Simulation summary

At the r2SCAN+rVV10 level, RbSbO3 (space group R-3, #148) shows a unit-cell volume (hexagonal axes, 30 atoms) of 489.9 Å³.